{"compound": "cubic AgAuCaSn", "space_group": "F4̄3m", "method": "r²SCAN", "unit cell volume (Z = 4) [Å³]": 343.0}
{"compound": "cubic Cd₄STe₃", "space_group": "P4̄3m", "method": "GGA-PBEsol", "unit cell volume [Å³]": 253.2, "number of formula units Z": 1, "volume per atom [Å³]": 31.65}